DFT results

crystal; symmetry; theory; result
Fr3CuAg2Bi2; C2/m; HSE; "unit cell volume 653.0 Å³; number of formula units Z 2"
Fe2CoNi; P4/mmm; PET-OMat-S (machine-learned potential); "unit cell volume 91.59 Å³; number of atoms in the cell 8; volume per atom 11.45 Å³"
Ba2SeF2; I4/mmm; GGA-PBEsol; "unit cell volume 235.0 Å³; number of atoms in the cell 10"
ZnSe; P63/mmc; GGA-PBEsol; unit cell volume (Z = 2) 88.95 Å³
Ni3Sn-type LaAl3; -; optB86b-vdW; "unit cell volume 176.9 Å³; number of atoms in the cell 8"
LaRu2SiGeN; I4mm; GGA-PBEsol; "unit cell volume 197.2 Å³; number of formula units Z 2"
AuSi4Sb2; C2/m; HISS; unit cell volume (Z = 2) 298.6 Å³
TaWS2Se2; P-6m2; LDA; "unit cell volume (6 atoms) 113.4 Å³; volume per atom 18.90 Å³"